DFT results

Task: estimate the MEAM (force field) result for cubic LiMg₃ (Fm3̄m).
Answer: unit cell volume 352.5 Å³ and number of atoms in the cell 16

Task: estimate the optPBE-vdW result for tetragonal Mo₂PtNi (I4/mmm).
Answer: cell volume V 116.1 Å³, number of formula units Z 2 and volume per atom 14.51 Å³